Crystal, Space group, System, Method, Remark, Result
K₂Fe(SO₄)₂·2H₂O, "P-1, no. 2", -, r2SCAN+U, -, Neel temperature 2.8 K; mean field temperature 11 K; Curie Weiss temperature -11 K; magnon bandwidth 1.5 meV; fastest magnon speed 1.2 km/s; slowest magnon speed 0.04 km/s
C₁₂H₁₀BiBr₃N₂, "P-1, no. 2", -, r2SCAN+rVV10, -, gap slope with pressure -150 meV/GPa; computed gap slope with log volume 1.83 eV; computed least direct gap slope with log volume 1.43 eV; hydrostatic bulk modulus 12.2 GPa
LiTlS, "P4/nmm, no. 129", -, vdW-DF2, without LO-TO splitting, highest zone-center phonon 380 cm-1
NiRh₅Se₈, "F-43m, no. 216", -, r2SCAN, -, reflectance (450 nm) 46 %; reflectance (550 nm) 50 %; reflectance (633 nm) 48 %; reflectance (650 nm) 48 %
CsDyCdSe₃, "Cmcm, no. 63", -, LDA, -, formation energy -1.38 eV/atom
Ba₅SrCa₂, "Cmcm, no. 63", -, r2SCAN, -, volume 60.5 Å³/atom
BSe, Fmm2, -, PBEsol+D3(BJ), without LO-TO splitting, highest zone-center phonon 1021 cm-1
SrMg₂F₆, "P-31m, no. 162", -, r2SCAN, -, isochoric specific heat at 298 K 0.750 J/(g K)
Cu₂InAlSe₂S₂, "P1, no. 1", p-type transport, HSE06 + SOC, -, highest power factor over relaxation time (300 K) 16 ×10¹⁰ W/(m K² s); highest power factor over relaxation time (600 K) 45 ×10¹⁰ W/(m K² s); highest power factor over relaxation time (900 K) 67 ×10¹⁰ W/(m K² s)
Bi₂FeSbO₈, "Cmmm, no. 65", -, r2SCAN+U, -, computed band gap 0.00 eV
Ta₃B₄, "Immm, no. 71", +1.5% shear strain between [100] and [001], r2SCAN, -, density of states within about 0.2 eV of the Fermi level 0.249 states/eV per atom; energy relative to the unstrained cell 1.532 meV/atom; shear stress 3.150 GPa
Co₂Mn₃Cr₃O₁₆, "Cm, no. 8", -, HSE06, -, computed least direct gap 0.46 eV
sillenite Bi₁₂TiO₂₀, -, Ti on the Bi site, r2SCAN with HSE06 band edges, further charges may be stable, zero phonon line (hole capture at charge 0) 2.93 eV; relaxation energy (hole capture at charge 0) 0.99 eV; mean phonon energy (hole capture at charge 0) 65 meV; lower bound on the Huang Rhys factor (hole capture at charge 0) 15.2; classical barrier to nonradiative capture (hole capture at charge 0) 0.94 eV; emission peak if radiative (hole capture at charge 0) 1.94 eV
Ta₂HfAsP₂, "Amm2, no. 38", -, PET-MAD-S 1.6 (machine-learned potential), -, lowest optical phonon at the zone centre (negative if imaginary) 119.0 cm⁻¹
Mg₄Ag₂Zn₃, "P-3m1, no. 164", -, r2SCAN, -, mean Bader charge (Mg) 1.55 e; mean Bader charge (Ag) -1.67 e; mean Bader charge (Zn) -0.95 e
AcZnSnH, "P3m1, no. 156", -, r2SCAN, -, energy above hull 0.0 meV/atom; cohesive energy 3.34 eV/atom; density 7.95 g/cm³; formation energy with spin-orbit coupling -0.694 eV/atom
Sb4Se3, R-3m, -, rVV10, -, lowest optical phonon at the zone centre (negative if imaginary) 28.84 cm⁻¹
Cd2Si2As3P, C2, (101) surface, r2SCAN, -, surface energy 0.68 J/m2
HfZrIBr₃Cl₂, "P1, no. 1", -, HSE06+D3(BJ), "doubtful: the cells may differ in a second way, such as a distortion that only some of them made, so their differences needn't come from the stated change", computed band gap 0.82 eV
(C₄H₆O₄)(CH₄ON₂), "P-1, no. 2", -, diffusion Monte Carlo on cohesion (with LDA's fixed nodes), -, cohesive energy by diffusion Monte Carlo 4.52 eV per atom
Sc₂AsS(001) surface, "P4/nmm, no. 129", -, r2SCAN, -, surface energy 0.66 J/m2
Ni2CrS4, I-42m, -, r2SCAN+rVV10, -, formation energy -0.55 eV/atom
KTl2TaO4, Cm, -, PBEsol, -, lowest optical phonon at the zone centre (negative if imaginary) 22.46 cm⁻¹
Cd₄ZnSe₂Te₃, "C2, no. 5", "Sb substituting for Te (site 3 of 3), 1 in 9", HSE06, -, computed gap between filled and empty levels 0.212 eV; net spin moment of the cell 1 μB; largest spin moment on one atom 0.238 μB